{"formula": "hexagonal Sc2CSb", "sg": "P63/mmc", "xc": "r²SCAN", "bulk modulus K [GPa]": 106}
{"formula": "rhombohedral Sc4CoPd2Zn", "sg": "R-3m", "xc": "GGA-PBEsol", "bulk modulus K [GPa]": 113}
{"formula": "cubic gadolinium hexaboride", "sg": "Pm-3m", "xc": "B3LYP", "bulk modulus K [GPa]": 176, "experimental value": "bulk modulus = 190 GPa (single crystal, 298 K, X-ray compression)"}
{"formula": "triclinic LuV2O6", "sg": "P-1", "xc": "r²SCAN+U", "bulk modulus K [GPa]": 110}